Calculated properties

germanium(IV) nitride (Ge3N4) [P-43m]
functional: r2SCAN meta-GGA
unit cell volume (Z = 1): 81.69 Å³

Pt2B [P42/mnm]
functional: r2SCAN meta-GGA
unit cell volume: 80.22 Å³
number of atoms in the cell: 6

Ba5Cu2In [I4/mcm]
functional: r2SCAN meta-GGA
unit cell volume (32 atoms): 1284 Å³

Cs2TlBiBr6 [Fm-3m]
functional: PET-OMAD-S (machine-learned potential)
unit cell volume: 1637 Å³
number of formula units Z: 4
volume per atom: 40.94 Å³

MgFe3Al9 [C2/m]
functional: r2SCAN meta-GGA
unit cell volume (26 atoms): 383.2 Å³

ordered Sn0.2Ge0.1Si0.7 [Cm]
functional: PET-OMat-S (machine-learned potential)
unit cell volume: 466.9 Å³
number of atoms in the cell: 20
volume per atom: 23.34 Å³

Mg6TeS5 [C2/m]
functional: HSE06 hybrid DFT
unit cell volume (Z = 2): 455.0 Å³
volume per atom: 18.96 Å³

YFe4Co8 [I4/mmm]
functional: r2SCAN meta-GGA
unit cell volume: 323.7 Å³
number of atoms in the cell: 26
volume per atom: 12.45 Å³

ordered Hf0.5Zr0.5N [Pmmn]
functional: DFT (PBEsol)
unit cell volume (8 atoms): 92.70 Å³

La3Rh2P [Cmmm]
functional: r2SCAN meta-GGA
unit cell volume (Z = 2): 305.9 Å³

ZrTiCo2Ge2 [Cm]
functional: r²SCAN+rVV10
unit cell volume: 174.9 Å³
number of formula units Z: 2

ZrFePd2 [I4/mmm]
functional: EAM (force field)
unit cell volume: 126.9 Å³
number of formula units Z: 2
volume per atom: 15.86 Å³

Fr2GeCl4 [I4/mmm]
functional: r2SCAN meta-GGA
unit cell volume: 493.3 Å³
number of formula units Z: 2
volume per atom: 35.24 Å³

thallous fluoride (TlF) [Fm-3m]
functional: DFT-LDA
unit cell volume (8 atoms): 157.1 Å³
volume per atom: 19.64 Å³

Sc2S2Se [Immm]
functional: PET-MAD-S 1.6 (machine-learned potential)
unit cell volume: 228.8 Å³
number of atoms in the cell: 10

neodymium dititanate (Nd2Ti2O7) [P21]
functional: PBE0
unit cell volume (Z = 4): 542.5 Å³